| formula | space group | system | theory | remark | result |
|---|---|---|---|---|---|
| Rh₂Ir₇Pt | P1̄ | 193Ir Mössbauer effect | DFT-r2SCAN | - | mean isomer shift δ with respect to metallic iridium 0.10 mm/s |
| GeV₂O₄ | Fd3̄m | - | r2SCAN+U | - | volumetric mass density 5.29 g/cm3; signed distance to the hull of all other phases (positive above) 76 meV per atom |
| CdInAlSe4 | I-4 | - | DFT-r2SCAN | without LO-TO splitting | top zone-centre optical mode 365 cm^-1 |
| C₁₃H₁₃BrO₃ | Cc | - | r2SCAN+rVV10 | - | Br-site Vzz 73.1 ×10²¹ V/m²; asymmetry parameter η of the Br EFG tensor 0.05; unsigned quadrupole coupling constant (QCC) of Br 545 MHz; frequency of the uppermost Br NQR line 273 MHz |
| Ag₄Au₄Ge | I4/mmm | - | DFT-r2SCAN | - | Ag 4d partial density of states at the Fermi level per eV per Ag atom 0.049; Au 5d partial density of states at the Fermi level per eV per Au atom 0.077; Ge 4s partial density of states at the Fermi level per eV per Ge atom 0.080; Ge 4p partial density of states at the Fermi level per eV per Ge atom 0.57 |
| Ni5Zn2Si | I4/mmm | - | DFT-r2SCAN | - | ε2 at 0.5 eV excluding the intraband (Drude) term 43; ε2 at 0.75 eV excluding the intraband (Drude) term 38; ε2 at 1 eV excluding the intraband (Drude) term 37; ε2 at 1.25 eV excluding the intraband (Drude) term 41; ε2 at 1.5 eV excluding the intraband (Drude) term 32; ε2 at 2 eV excluding the intraband (Drude) term 16 |
| MgPt₆Zn₈ | R3̄ | - | DFT-r2SCAN | - | average Bader charge of Mg 1.62 e; average Bader charge of Pt -1.02 e; average Bader charge of Zn 0.56 e |
| LiSrTa₂O₆(OH) | Ama2 | p-type carriers | r2SCAN with spin–orbit coupling | - | thermopower at 900 K for a doping level of 1e+18 cm⁻³ 834 μV K⁻¹; thermopower at 900 K for a doping level of 1e+19 cm⁻³ 636 μV K⁻¹; thermopower at 900 K for a doping level of 1e+20 cm⁻³ 438 μV K⁻¹; thermopower at 900 K for a doping level of 1e+21 cm⁻³ 246 μV K⁻¹ |